Computed values

SrRbCl3 [R-3, #148] was studied in diffusion Monte Carlo on cohesion (with LDA's fixed nodes, against r²SCAN+rVV10), where its DMC correction to the cohesive energy equals -0.04 eV per atom.

Within diffusion Monte Carlo on cohesion (with LDA's fixed nodes, against r²SCAN), Ca4P6O19 [P-1, #2] is found to have a DMC correction to the cohesive energy of -0.03 eV per atom.